Simulation summary

Li3Au(110) slab in Fm-3m, Li3Au-terminated, with Li3Au beneath by r2SCAN meta-GGA -> outward displacement of the outermost Au atoms relative to the slab centre -0.27 Å
betaII-Li2MnSiO4(010) slab, Li2O2-terminated, with MnSiO beneath by r2SCAN+U -> outward displacement of the outermost O atoms relative to the slab centre -0.07 Å, outward displacement of the outermost Li atoms relative to the slab centre -0.17 Å
NiIr2F9(01-12) slab in P321, terminated by half a layer of NiF, with F beneath by r2SCAN meta-GGA -> outward displacement of the outermost Ni atoms relative to the slab centre -1.49 Å, outward displacement of the outermost F atoms relative to the slab centre -0.21 Å
Nb2C(001) slab in Pbcn, Nb-terminated, with C beneath by r2SCAN meta-GGA -> outward displacement of the outermost Nb atoms relative to the slab centre -0.33 Å
CoPt8(301) slab in I4/mmm, CoPt8-terminated, with CoPt8 beneath by r2SCAN meta-GGA -> outward displacement of the outermost Pt atoms relative to the slab centre -0.01 Å, outward displacement of the outermost Co atoms relative to the slab centre -0.08 Å
La2NCl3(110) slab in Ibam, terminated by half a layer of Cl, with Cl beneath by r2SCAN meta-GGA -> outward displacement of the outermost Cl atoms relative to the slab centre -0.18 Å
MnVO4(112) slab in Imma, terminated by half a layer of O, with half a layer of Mn, half a layer of O and O beneath by r2SCAN+U -> outward displacement of the outermost O atoms relative to the slab centre -0.01 Å
cubic La2O3(201) slab in Ia-3, terminated by O (out of 3 O), with La, La, 2 O, 2 O (out of 3 O) and O beneath by r2SCAN meta-GGA -> outward displacement of the outermost O atoms relative to the slab centre -0.19 Å
KSb4F13 in I-4, (110) surface, ending in half a plane of K over F by r2SCAN meta-GGA -> outward displacement of the outermost K atoms relative to the slab centre -0.55 Å
Pt2Al(100) slab in Pnma, Pt-terminated, with Pt and Al beneath by r2SCAN meta-GGA -> outward displacement of the outermost Pt atoms relative to the slab centre -0.16 Å
TiCuIn in Cmcm, (110) surface, ending in In over Cu by r2SCAN meta-GGA -> outward displacement of the outermost In atoms relative to the slab centre -0.08 Å
V2CP MAX phase(10-10) slab, terminated by P (out of V2P), with 2 V (out of V2P) and 2 C beneath by r2SCAN meta-GGA -> outward displacement of the outermost P atoms relative to the slab centre 0.10 Å